[r²SCAN+rVV10] Rb₂Hg₂PdBr₈ (C2/m): elastic constant C44 = 4.0 GPa, elastic constant C55 = 9.3 GPa, elastic constant C66 = 7.5 GPa, elastic constant C15 = 5.1 GPa, elastic constant C25 = 1.3 GPa, elastic constant C35 = 0.4 GPa
[r²SCAN+rVV10] UB₂O₆ (C2/c): elastic constant C46 = -1.0 GPa
[r2SCAN meta-GGA] Mg₂Co₂In (Immm): elastic constant C44 = 1.9 GPa, elastic constant C55 = 24.0 GPa, elastic constant C66 = 40.9 GPa
[r2SCAN meta-GGA] Zn(BF₄)F (C2/c): elastic constant C11 = 98.5 GPa, elastic constant C12 = 8.9 GPa, elastic constant C13 = 45.8 GPa, elastic constant C22 = 29.2 GPa, elastic constant C23 = 14.8 GPa, elastic constant C33 = 98.0 GPa
[r2SCAN meta-GGA] La₃Cu₂Zn₃ (Cmcm): elastic constant C44 = 10.3 GPa, elastic constant C55 = 20.6 GPa, elastic constant C66 = 13.3 GPa
[r2SCAN meta-GGA] Mg₂PtGa₃ (P6₃/mmc): elastic constant C11 = 147 GPa, elastic constant C12 = 76.6 GPa, elastic constant C13 = 65.5 GPa, elastic constant C33 = 204 GPa, elastic constant C44 = 45.3 GPa
[r2SCAN meta-GGA] Sc₃MoC₃ (Cmcm): elastic constant C44 = 76.0 GPa, elastic constant C55 = 65.8 GPa, elastic constant C66 = 107 GPa
[r2SCAN meta-GGA] Y₃IrAg₂ (P3̄m1): elastic constant C11 = 138 GPa, elastic constant C12 = 78.0 GPa, elastic constant C13 = 64.9 GPa, elastic constant C33 = 139 GPa, elastic constant C44 = 33.5 GPa, elastic constant C14 = 0.7 GPa
[r²SCAN+U] Ni₃O₄ (C2/m): elastic constant C46 = 1.4 GPa
[r2SCAN meta-GGA] Sc₆P₃SeS₂ (C2/m): elastic constant C11 = 215 GPa, elastic constant C12 = 37.6 GPa, elastic constant C13 = 41.8 GPa, elastic constant C22 = 189 GPa, elastic constant C23 = 72.9 GPa, elastic constant C33 = 181 GPa
[r²SCAN+U] Co₃(BO₃)(PO₄) (Cm): elastic constant C44 = 34.5 GPa, elastic constant C55 = 55.5 GPa, elastic constant C66 = 40.6 GPa, elastic constant C15 = 6.9 GPa, elastic constant C25 = -0.1 GPa, elastic constant C35 = -3.8 GPa
[r2SCAN meta-GGA] Hf₂ZnN (R3̄m): elastic constant C11 = 310 GPa, elastic constant C12 = 68.2 GPa, elastic constant C13 = 99.0 GPa, elastic constant C33 = 237 GPa, elastic constant C44 = 98.7 GPa, elastic constant C14 = 45.8 GPa